orthorhombic lithium copper vanadate; DFT (r2SCAN); formation energy relative to the convex hull 5 meV/atom; atomization energy per atom 5.10 eV per atom; ρ_calc 4.34 g/cm3
Zr5FeRh2 (Pbam); DFT (r2SCAN); V/N 19.2 Å^3/atom
MgZnO2 (P-4m2), at 1.5 GPa; DFT (PBEsol); minimum optical phonon frequency ω_min at the Γ point (imaginary modes negative) 180.3 1/cm; direction-averaged lattice contribution to the thermal conductivity at room temperature 41.71 W m⁻¹ K⁻¹; phonon thermal conductivity perpendicular to the c-axis at room temperature 45.80 W m⁻¹ K⁻¹; lattice thermal conductivity in the c direction at room temperature 33.54 W m⁻¹ K⁻¹; lattice thermal conductivity (κ_xx + κ_yy + κ_zz)/3 at room temperature with one isotope per element 45.59 W m⁻¹ K⁻¹
rhombohedral NaMnCl₃ (sodium manganese trichloride) (R3̄, No. 148), (0001) facet, 12.3 Å thick film; DFT (PBEsol); surface ionization energy 6.29 eV